Simulation summary

V2Cr4Ga3N3 (Cmcm) by PBEsol+DMFT at 600 K, paramagnetic => instantaneous local moment (DFT+DMFT) 2.97 μB, DMFT local moment m_loc on long timescales 2.43 μB, DMFT gap in the paramagnetic phase 0.0 eV